## orthorhombic AgH2LiPd2 (No. 65)
DFT-r2SCAN results
ρλ along the worst axis: 18.2 ×10⁻¹⁶ Ω m²

## tetragonal AlScZr (No. 107)
DFT-r2SCAN results
position of the reflectivity dip: 450 nm
reflectivity at the dip: 46 %

## Al2HfO5 glass, Zr at the Hf position (Zr(Hf))
DFT-HSE06 results
remark: this method failed its lab check; a learned potential made the glass
std. dev. of the 0/-1 charge transition level (above VBM, over sites): 0.25 eV

## tetragonal HfPd2Si2 (No. 139)
DFT-r2SCAN results
unscreened plasma energy of the conduction electrons: 5.62 eV
smallest principal Drude plasma energy ħω_p: 4.83 eV
ħω of the lowest plasmon: 17.16 eV
total solar absorptance of an opaque surface: 43 %
visible light transmittance of a 10 nm film: 29 %
width of the hyperbolic frequency range: 0.00 eV